Computed values

Task: estimate the r2SCAN+U result for Cu3Ni2RhO6 [#12].
Answer: energy above hull 42 meV/atom, states at Fermi level 0.43 per eV per atom, unenhanced Sommerfeld coefficient 12.2 mJ/(mol K²) and density 6.33 g/cm³

Task: estimate the r²SCAN result for Zr5FePb3 [#193].
Answer: energy above hull 9 meV/atom, cohesive energy 4.96 eV/atom, states at Fermi level 0.62 per eV per atom, unenhanced Sommerfeld coefficient 13.23 mJ/(mol K²), density 9.52 g/cm³ and formation energy with spin-orbit coupling -0.351 eV/atom

Task: estimate the r²SCAN result for Sc2Co2Ga [#71].
Answer: energy above hull 62 meV/atom, cohesive energy 4.47 eV/atom, states at Fermi level 0.57 per eV per atom, unenhanced Sommerfeld coefficient 6.70 mJ/(mol K²) and density 5.87 g/cm³

Q: What does r2SCAN+rVV10 give for Ca2GaBiP [#11]?
A: The energy above hull is 110 meV/atom, the cohesive energy is 3.57 eV/atom, the states at Fermi level is 0.39 per eV per atom, the unenhanced Sommerfeld coefficient is 4.60 mJ/(mol K²), the density is 4.72 g/cm³ and the formation energy with spin-orbit coupling is -0.849 eV/atom.